1. Nb₃CuAl₃Si₂ (P6̄2m): r2SCAN unscreened plasma frequency 3.14 eV, rms electron group velocity at EF 3.31 ×10⁵ m/s, figure of merit ρ0λ 17.2 ×10⁻¹⁶ Ω m², minimum plasma energy ħω_p 2.80 eV, maximum Drude plasma frequency 3.73 eV, electrical resistivity times electron mean free path (ρ·λ) for transport along the best axis 13.2 ×10⁻¹⁶ Ω m²
2. SrIr₂Si₂ (Fddd): r2SCAN unscreened plasma frequency 2.16 eV, rms electron group velocity at EF 3.73 ×10⁵ m/s, figure of merit ρ0λ 42.7 ×10⁻¹⁶ Ω m², minimum plasma energy ħω_p 1.60 eV, maximum Drude plasma frequency 2.45 eV, electrical resistivity times electron mean free path (ρ·λ) for transport along the best axis 36.0 ×10⁻¹⁶ Ω m²
3. Ba₂Ni₄InSn (P3̄m1): r2SCAN unscreened plasma frequency 3.84 eV, rms electron group velocity at EF 4.30 ×10⁵ m/s, figure of merit ρ0λ 15.9 ×10⁻¹⁶ Ω m², minimum plasma energy ħω_p 0.97 eV, maximum Drude plasma frequency 4.65 eV, electrical resistivity times electron mean free path (ρ·λ) for transport along the best axis 11.0 ×10⁻¹⁶ Ω m²
4. AgMn₂GeTe₄ (I4̄2m): r2SCAN+rVV10 unscreened plasma frequency 0.44 eV, rms electron group velocity at EF 2.42 ×10⁵ m/s, figure of merit ρ0λ 731 ×10⁻¹⁶ Ω m², minimum plasma energy ħω_p 0.42 eV, maximum Drude plasma frequency 0.46 eV, electrical resistivity times electron mean free path (ρ·λ) for transport along the best axis 597 ×10⁻¹⁶ Ω m²
5. ScCrSi (Pnma): r2SCAN unscreened plasma frequency 1.88 eV, rms electron group velocity at EF 2.70 ×10⁵ m/s, figure of merit ρ0λ 38.3 ×10⁻¹⁶ Ω m², minimum plasma energy ħω_p 1.33 eV, maximum Drude plasma frequency 2.49 eV, electrical resistivity times electron mean free path (ρ·λ) for transport along the best axis 23.2 ×10⁻¹⁶ Ω m²
6. BaAg₃F₁₂ (R3̄c): r2SCAN unscreened plasma frequency 0.49 eV, rms electron group velocity at EF 0.48 ×10⁵ m/s, figure of merit ρ0λ 109 ×10⁻¹⁶ Ω m², minimum plasma energy ħω_p 0.23 eV, maximum Drude plasma frequency 0.79 eV, electrical resistivity times electron mean free path (ρ·λ) for transport along the best axis 45.0 ×10⁻¹⁶ Ω m²
7. Mg₂In₂Ga₁₅ (R3̄m): r2SCAN unscreened plasma frequency 5.73 eV, rms electron group velocity at EF 8.26 ×10⁵ m/s, figure of merit ρ0λ 13.2 ×10⁻¹⁶ Ω m², minimum plasma energy ħω_p 5.49 eV, maximum Drude plasma frequency 6.19 eV, electrical resistivity times electron mean free path (ρ·λ) for transport along the best axis 11.8 ×10⁻¹⁶ Ω m²
8. Cu6ZnIn (P-6m2): r2SCAN unscreened plasma frequency 7.90 eV, rms electron group velocity at EF 10.4 ×10⁵ m/s, figure of merit ρ0λ 8.71 ×10⁻¹⁶ Ω m², minimum plasma energy ħω_p 7.38 eV, maximum Drude plasma frequency 8.85 eV, electrical resistivity times electron mean free path (ρ·λ) for transport along the best axis 6.96 ×10⁻¹⁶ Ω m²
9. MgZn₄Ge (F4̄3m): r2SCAN unscreened plasma frequency 7.78 eV, rms electron group velocity at EF 10.2 ×10⁵ m/s, figure of merit ρ0λ 9.00 ×10⁻¹⁶ Ω m²
10. VW8Mo4 (R-3m): r2SCAN unscreened plasma frequency 6.20 eV, rms electron group velocity at EF 7.55 ×10⁵ m/s, figure of merit ρ0λ 10.4 ×10⁻¹⁶ Ω m², minimum plasma energy ħω_p 5.79 eV, maximum Drude plasma frequency 6.39 eV, electrical resistivity times electron mean free path (ρ·λ) for transport along the best axis 10.1 ×10⁻¹⁶ Ω m²
11. Y₂CuAu₄Ga₃ (P4̄m2): r2SCAN unscreened plasma frequency 4.86 eV, rms electron group velocity at EF 5.82 ×10⁵ m/s, figure of merit ρ0λ 12.9 ×10⁻¹⁶ Ω m², minimum plasma energy ħω_p 3.50 eV, maximum Drude plasma frequency 5.41 eV, electrical resistivity times electron mean free path (ρ·λ) for transport along the best axis 10.3 ×10⁻¹⁶ Ω m²
12. Hf₂Ni₃Sn₂ (R3m): r2SCAN unscreened plasma frequency 2.46 eV, rms electron group velocity at EF 3.13 ×10⁵ m/s, figure of merit ρ0λ 26.0 ×10⁻¹⁶ Ω m², minimum plasma energy ħω_p 2.45 eV, maximum Drude plasma frequency 2.49 eV, electrical resistivity times electron mean free path (ρ·λ) for transport along the best axis 25.0 ×10⁻¹⁶ Ω m²
13. PuWB₄ (Pbam): r2SCAN unscreened plasma frequency 1.10 eV, rms electron group velocity at EF 1.09 ×10⁵ m/s, figure of merit ρ0λ 51.0 ×10⁻¹⁶ Ω m², minimum plasma energy ħω_p 0.43 eV, maximum Drude plasma frequency 1.55 eV, electrical resistivity times electron mean free path (ρ·λ) for transport along the best axis 28.1 ×10⁻¹⁶ Ω m²
14. Nb₆Mn₅Ru (Immm): r2SCAN unscreened plasma frequency 4.70 eV, rms electron group velocity at EF 6.03 ×10⁵ m/s, figure of merit ρ0λ 13.9 ×10⁻¹⁶ Ω m², minimum plasma energy ħω_p 4.58 eV, maximum Drude plasma frequency 4.86 eV, electrical resistivity times electron mean free path (ρ·λ) for transport along the best axis 12.9 ×10⁻¹⁶ Ω m²
15. Rh4Zn3Ge (I4/mmm): r2SCAN unscreened plasma frequency 5.74 eV, rms electron group velocity at EF 7.68 ×10⁵ m/s, figure of merit ρ0λ 12.2 ×10⁻¹⁶ Ω m², minimum plasma energy ħω_p 5.47 eV, maximum Drude plasma frequency 5.87 eV, electrical resistivity times electron mean free path (ρ·λ) for transport along the best axis 11.7 ×10⁻¹⁶ Ω m²
16. NiIrO4 (Cmmm): r2SCAN+U unscreened plasma frequency 1.15 eV, rms electron group velocity at EF 1.47 ×10⁵ m/s, figure of merit ρ0λ 62.7 ×10⁻¹⁶ Ω m², minimum plasma energy ħω_p 0.80 eV, maximum Drude plasma frequency 1.42 eV, electrical resistivity times electron mean free path (ρ·λ) for transport along the best axis 52.7 ×10⁻¹⁶ Ω m²
17. HfNbSn (P4/nmm): r2SCAN unscreened plasma frequency 4.04 eV, rms electron group velocity at EF 5.51 ×10⁵ m/s, figure of merit ρ0λ 18.3 ×10⁻¹⁶ Ω m², minimum plasma energy ħω_p 2.91 eV, maximum Drude plasma frequency 4.50 eV, electrical resistivity times electron mean free path (ρ·λ) for transport along the best axis 15.8 ×10⁻¹⁶ Ω m²
18. ZrNbB₃ (Cmcm): r2SCAN unscreened plasma frequency 4.12 eV, rms electron group velocity at EF 6.91 ×10⁵ m/s, figure of merit ρ0λ 21.2 ×10⁻¹⁶ Ω m², minimum plasma energy ħω_p 3.80 eV, maximum Drude plasma frequency 4.54 eV, electrical resistivity times electron mean free path (ρ·λ) for transport along the best axis 17.6 ×10⁻¹⁶ Ω m²
19. Sr₂Ca₆Ir (Fm3̄m): r2SCAN unscreened plasma frequency 2.56 eV, rms electron group velocity at EF 3.48 ×10⁵ m/s, figure of merit ρ0λ 28.8 ×10⁻¹⁶ Ω m²
20. Ni₃Pt₄ (R3): r2SCAN unscreened plasma frequency 4.34 eV, rms electron group velocity at EF 3.15 ×10⁵ m/s, figure of merit ρ0λ 10.6 ×10⁻¹⁶ Ω m², minimum plasma energy ħω_p 4.19 eV, maximum Drude plasma frequency 4.64 eV, electrical resistivity times electron mean free path (ρ·λ) for transport along the best axis 9.81 ×10⁻¹⁶ Ω m²
21. Pd5GeSi (P4/mmm): r2SCAN unscreened plasma frequency 3.36 eV, rms electron group velocity at EF 6.67 ×10⁵ m/s, figure of merit ρ0λ 30.3 ×10⁻¹⁶ Ω m², minimum plasma energy ħω_p 3.31 eV, maximum Drude plasma frequency 3.45 eV, electrical resistivity times electron mean free path (ρ·λ) for transport along the best axis 27.7 ×10⁻¹⁶ Ω m²
22. BaCaSn4 (F-43m): r2SCAN unscreened plasma frequency 1.58 eV, rms electron group velocity at EF 5.55 ×10⁵ m/s, figure of merit ρ0λ 119 ×10⁻¹⁶ Ω m²
23. CuAgZn5 (P4/mmm): r2SCAN unscreened plasma frequency 8.82 eV, rms electron group velocity at EF 12.8 ×10⁵ m/s, figure of merit ρ0λ 8.31 ×10⁻¹⁶ Ω m², minimum plasma energy ħω_p 8.36 eV, maximum Drude plasma frequency 9.05 eV, electrical resistivity times electron mean free path (ρ·λ) for transport along the best axis 7.94 ×10⁻¹⁶ Ω m²
24. BaNi₂As₄ (Immm): r2SCAN unscreened plasma frequency 2.94 eV, rms electron group velocity at EF 5.10 ×10⁵ m/s, figure of merit ρ0λ 30.1 ×10⁻¹⁶ Ω m², minimum plasma energy ħω_p 2.38 eV, maximum Drude plasma frequency 3.66 eV, electrical resistivity times electron mean free path (ρ·λ) for transport along the best axis 19.7 ×10⁻¹⁶ Ω m²